BeSiAsP (I212121), Cr on the Be site (Cr_Be), under the most favorable growth conditions for the defect / r2SCAN with HSE06 band edges / formation energy in the +2 charge state with the Fermi level at the valence band maximum 0.74 eV / formation energy in the +1 charge state with the Fermi level at the valence band maximum 0.72 eV / formation energy in the 0 charge state with the Fermi level at the valence band maximum 1.48 eV / formation energy in the -1 charge state with the Fermi level at the valence band maximum 2.85 eV
WRu3 (P63/mmc) / PBEsol+SOC / electron–phonon coupling constant λ 0.71 / relative contribution of the three lowest phonon branches to λ 18 % / SC transition temperature (Tc) 5.8 K / superconducting critical temperature T_c (anisotropic calculation) 6.2 K / Tc (McMillan) 6.2 K / Allen–Dynes T_c 6.3 K
Chevrel-phase Mo6YSe8 / r2SCAN meta-GGA / Bader partial charge averaged over Y sites 1.99 e / Bader partial charge averaged over Mo sites 0.82 e / Bader partial charge averaged over Se sites -0.86 e
MoTe2 (R3m) / r2SCAN+rVV10 / largest principal value of the r2SCAN BTE lattice thermal conductivity tensor at 300 K 25.87 W m-1 K-1
cubic Laves phase Ni2Yb / r2SCAN meta-GGA / logarithmic volume derivative of the magnetic moment 1.63 / bulk modulus of elasticity 120 GPa
Ag3P11 (Cm) / r2SCAN meta-GGA / formation energy -0.06 eV atom⁻¹
NaVNH3O3 (P63) / HSE06 hybrid DFT / calculated E_g^dir 5.52 eV / calculated E_g^SOC 5.40 eV
Na3AlH6 (sodium aluminum hexahydride) (P21/c) / HSE06 hybrid DFT / calculated E_g^dir 4.00 eV / calculated E_g^SOC 4.00 eV
NbHfGe2 (R-3m) / r2SCAN meta-GGA (remark: doubtful: two programs disagree under PBEsol) / ρλ product along [001] 17.54 10⁻¹⁶ Ω m²
HfTi2Al (Cmcm) / r2SCAN meta-GGA / bulk modulus B 111 GPa
SrPTe3 (P21/c), H in an interstitial position (H_i) / HSE06 hybrid DFT / (+/-) defect level above the top of the valence band 1.01 eV / (+/-) defect level below the bottom of the conduction band 0.84 eV
MgGeO3 (P21/m) / r2SCAN+rVV10 / area-normalized exfoliation energy 29.8 meV Å⁻² / E_exfoliation 49 meV/atom / ionisation energy of the monolayer 8.36 eV / monolayer electron affinity 3.74 eV
GaZnON (Pca21), N vacancy (V_N) / HSE06 hybrid DFT (remark: further charges may be stable) / (3+/+) defect level above the top of the valence band 0.70 eV / (3+/+) defect level below the bottom of the conduction band 1.97 eV / (+/0) defect level above the top of the valence band 2.65 eV / (+/0) defect level below the bottom of the conduction band 0.03 eV
Cs2Ba3Cu2Sb2S10 (C2/m) / r2SCAN+rVV10 shifted to the HSE06 gap / calculated onset energy in excess of the band gap E_g 0.07 eV / energy at which direct absorption first reaches 10 per micrometre 2.84 eV / direct absorption coefficient at 589 nm 0.00 per μm / ideal PCE at 0.5 μm absorber thickness (direct transitions only) 12.1 %
TiNiGe, (110) film, about 8 Å thick (on the ordered crystal's own axes) / r2SCAN meta-GGA / valence band maximum below the vacuum level 4.22 eV
CaBa3Ge2O6 (P-3m1), electrons / HSE06+SOC / Seebeck coefficient α for a doping density of 1e+18/cm³ at 900 K -759 μV/K / Seebeck coefficient α for a doping density of 1e+19/cm³ at 900 K -561 μV/K / Seebeck coefficient α for a doping density of 1e+20/cm³ at 900 K -364 μV/K / Seebeck coefficient α for a doping density of 1e+21/cm³ at 900 K -175 μV/K